Within r2SCAN meta-GGA, Os2Si3 in P-4c2 is found to have a mass density of 11.01 g/cm³, a ΔE vs. competing phases of 36 meV/atom and a cohesive energy per atom of 6.46 eV/atom. Experimentally, Os2Si3 (tetragonal) has a density of 11.12 g/cm³.
bcc Nb (under uniaxial strain of -3% in the [110] direction, other dimensions fixed) was studied in DFT (PBE), where its density of states N(E) averaged over approximately E$_{F}$ ± 0.2 eV equals 1.481 states/eV per atom and its mean Fermi velocity ⟨v$_{F}$⟩ equals 5.674 10⁵ m/s.
Within r2SCAN meta-GGA, hexagonal Zn$_{3}$Rh$_{2}$La in P6/mmm is found to have a mass density of 8.58 g/cm³, a cohesive energy per atom of 3.78 eV/atom and a Fermi-level density of states of 0.49 per eV per atom.
tetragonal NbCa$_{3}$NaN$_{4}$ in I4$_{1}$/a was studied in a learned potential, on a structure that the potential relaxed and DFT didn't, where its equilibrium volume V$_{0}$ from ML force field relaxation only (no DFT relaxation) equals 17.02 A^3/atom, its MLIP formation energy (MLIP-relaxed structure, no DFT relaxation) equals -0.993 eV/atom and its MLIP energy above competing phases (MLIP-relaxed structure, no DFT relaxation) equals 35 meV/atom.
trigonal Rb$_{3}$Nb$_{3}$O$_{12}$B$_{2}$ in P31m was studied in DFT (PBEsol), where its lowest eigenvalue of the piezoelectric strain tensor d$_{3jk}$ (field along polar axis 3) equals -7.3 pC/N, its k²_max (thickness-shear mode) equals 28.7 %, its maximum e$_{31}$,f equals 2.52 C/m² and its (e$_{31}$,f²/ε)_max equals 20.7 GPa.
cubic GaAs (under uniaxial strain of +2.4% in the [110] direction, other dimensions fixed) was studied in GFN1-xTB (tight binding), where its strain energy equals 4.166 meV/atom and its applied uniaxial stress (σ > 0 for tension) equals 2.232 GPa.
Within r2SCAN meta-GGA, trigonal MoKAsO$_{6}$ in P312 is found to have a mass density of 3.88 g/cm³, a ΔE vs. competing phases of 100 meV/atom and a cohesive energy per atom of 4.69 eV/atom.
Within DFT (PBE), cubic Al$_{2}$CuCo in Fm$\bar{3}$m is found to have a lowest optical phonon frequency at Γ (imaginary shown as negative) of 152.7 cm⁻¹.
Within r²SCAN+rVV10, Zr2TaTe2 in I4/mmm is found to have a mass density of 8.47 g/cm³, a ΔE vs. competing phases of 144 meV/atom, a cohesive energy per atom of 5.78 eV/atom and a Fermi-level density of states of 0.43 per eV per atom.
Within r2SCAN meta-GGA, a neutral Y-site vacancy (site 2 of 2) in monoclinic ordered YTa$_{0.5}$Nb$_{0.5}$O$_{4}$ in C2 (24-atom supercell, referenced to the pure elements) is found to have a formation enthalpy of 15.9 eV.
Within r2SCAN meta-GGA, trigonal TcRuPrO$_{6}$ in P312 (remark: 4f moments left out) is found to have a largest local moment of 1.50 μ_B and a saturation magnetization of 0.00 T.
tetragonal ordered Sn$_{0.5}$Ge$_{0.5}$O$_{2}$ in I$\bar{4}$m2 ((100) in-plane biaxial strain of -1.5%) was studied in DFT (PBEsol), where its bulk elastic modulus equals 176 GPa.
Within HSE (33% exact exchange) defect energies with PBEsol corrections in mass action, Be-doped GaAs (10^18.5 cm⁻³) grown at 850 °C with an anion share of 0.5 is found to have a log10 hole carrier concentration (cm-3) of 18.50.
Within DFT (PBE), AuCu2In in P3m1 is found to have a density of states N(E) averaged over approximately E$_{F}$ ± 0.2 eV of 0.257 states/eV per atom.
cubic SnHfBa$_{2}$O$_{6}$ in Fm$\bar{3}$m was studied in r²SCAN with independent particles and HSE06's gap, where absorption reaches 1 per μm (remark: 0.38 eV above the gap), where its E(α = 1 μm⁻¹) equals 6.21 eV.
Zr2TaC2N in P-3m1 was studied in SevenNet-l3i5 (machine-learned potential), where its bulk elastic modulus equals 253 GPa.
Within r2SCAN meta-GGA, NaPt2Au3 in P6/mmm is found to have a formation energy of -0.1 eV/atom.
triclinic PdAg$_{2}$Cl$_{5}$ in P$\bar{1}$ was studied in DD-r²SCANH with spin-orbit coupling, where its theoretical band gap equals 0.6 eV.
Within DFT (PBEsol), zinc-blende ZnSe ((111) in-plane biaxial strain of -1%) is found to have a lowest optical phonon frequency at Γ (imaginary shown as negative) of 213.7 cm⁻¹.
beta-tin Ge in I4$_{1}$/amd was studied in r2SCAN meta-GGA, where its density of states N(E) averaged over approximately E$_{F}$ ± 0.2 eV equals 0.357 states/eV per atom and its mean Fermi velocity ⟨v$_{F}$⟩ equals 14.35 10⁵ m/s.
Within r²SCAN+rVV10, orthorhombic RuTiAs in Ima2 is found to have a largest local moment of 0.47 μ_B, a saturation magnetization of 0.08 T, an absolute spin polarisation at the Fermi level of 2 % and an E(lowest non-FM order) − E(FM) of 5 meV per magnetic atom.
CaLi in Pm-3m was studied in DFT (PBE), where its Debye characteristic temperature from elastic data equals 279.0 K.
An interstitial H atom in rhombohedral Al$_{3}$Pt$_{4}$Ge in R3 was studied in r2SCAN meta-GGA, where its binding energy E$_{b}$ of one inserted H atom equals -1.14 eV, its relaxation volume Ω$_{rel}$ of an interstitial hydrogen atom equals 6.3 Å3 and its net spin moment change of the simulation cell after inserting one hydrogen atom equals 0.00 μ_B.
Within r²SCAN+rVV10, cubic PdSbAs in P2$_{1}$3 is found to have a total magnetic moment per atom of 0.0 μB per atom.
YCoGa2 in Cmcm was studied in DFT (PBE), where its mass density equals 6.83 g/cm³, its ΔE vs. competing phases equals 10 meV/atom, its cohesive energy per atom equals 4.15 eV/atom and its Fermi-level density of states equals 0.86 per eV per atom.
A nanosheet of hexagonal NbSe$_{2}$ in P6$_{3}$/mmc (layer count 3) was studied in DFT-LDA, where its cleavage energy equals 0.4 J/m2.
Within r²SCAN+rVV10, alpha-GeTe (remark: without LO-TO splitting) is found to have a top zone-centre optical mode of 151 cm⁻¹. Experiment gives GeTe (R3m) a highest zone-centre phonon of 122 cm⁻¹ (rhombohedral, A1 mode, Raman).
Within r²SCAN+U, monoclinic FeOF in Cm is found to have a mass density of 4.53 g/cm³ and a ΔE vs. competing phases of 9 meV/atom. In experiments on FeOF (rutile, P42/mnm), the density is 4.53 g/cm³ (directly observed density).
monoclinic Pb$_{2}$In$_{2}$Ba in C2/m was studied in r2SCAN meta-GGA, where its mass density equals 7.73 g/cm³, its ΔE vs. competing phases equals 103 meV/atom, its cohesive energy per atom equals 2.85 eV/atom and its Fermi-level density of states equals 0.47 per eV per atom.
Within r2SCAN meta-GGA, monoclinic TiBiBO$_{5}$ in P2$_{1}$/c is found to have a cell volume per atom of 11 A^3/atom.
DyFeNiSi2 in I-4m2 was studied in r2SCAN meta-GGA, where its mass density equals 7.39 g/cm³, its ΔE vs. competing phases equals 10 meV/atom and its Fermi-level density of states equals 0.55 per eV per atom.
InTi$_{2}$C MAX phase was studied in DFT-LDA, where its density of states N(E) averaged over approximately E$_{F}$ ± 0.4 eV equals 0.379 states/eV per atom.